Cu₂SnTe₃ (space group Imm2), +2% isotropic strain within the (010) plane | HSE12s | volume 30.0 Å³/atom